Computed values

r²SCAN predicts that B2 CoAl has a cell volume V of 22.50 Å³, a number of formula units Z of 1 and a volume per atom of 11.25 Å³.
r²SCAN predicts that BaCu₆Te₆S [No. 3] has a cell volume V (Z = 1) of 333.3 Å³.
GGA-PBEsol predicts that PdSe₂ [No. 61] has a cell volume V (12 atoms) of 232.8 Å³.
OFR2 gives Ta₇Ni [No. 200] a cell volume V (8 atoms) of 137.2 Å³ and a volume per atom of 17.15 Å³.
r²SCAN+rVV10 gives Cs₂Li₂NiO₄ [No. 2] a cell volume V (Z = 2) of 313.0 Å³.
GFN1-xTB (tight binding) gives InAlPAs [Pmm2] a cell volume V of 192.9 Å³ and a number of formula units Z of 2.
OFR2 gives Ga₃BP₄ [No. 115] a cell volume V (8 atoms) of 142.0 Å³.
WC predicts that TiTaPdAl3 [Amm2] has a cell volume V (Z = 2) of 186.8 Å³.
rVV10 predicts that PbHgS₂ [No. 12] has a cell volume V (8 atoms) of 196.8 Å³ and a volume per atom of 24.61 Å³.
r²SCAN gives Hf₃Ni₄P₄ [No. 71] a cell volume V of 296.6 Å³ and a number of atoms in the cell of 22.
r²SCAN+U predicts that Mg₂NiCo₂O₅ [No. 2] has a cell volume V of 188.8 Å³ and a number of formula units Z of 2.
GGA-PBE gives LiLa2IrO6 [P21/c] a cell volume V of 253.4 Å³ and a number of formula units Z of 2.
r²SCAN gives ZnTe₂O₅ [No. 60] a cell volume V (Z = 4) of 468.8 Å³.
r²SCAN+SOC predicts that CuZnIn₂ [No. 194] has a cell volume V (8 atoms) of 158.1 Å³ and a volume per atom of 19.76 Å³.
HSE predicts that YGaF6 [Fm-3m] has a cell volume V of 535.6 Å³ and a number of atoms in the cell of 32.
r²SCAN gives ScZrC [No. 14] a cell volume V of 209.4 Å³ and a number of formula units Z of 4.